DFT results

With DFT (PBEsol), we obtain for HfNbSi2 (space group R-3m) a volume of the conventional unit cell (hexagonal axes, 12 atoms) of 210.0 Å³.